Simulation summary

Al2AsP in P4/mmm was studied in rSCAN, where its volume of the unit cell equals 68.40 Å³ and its number of formula units Z equals 1.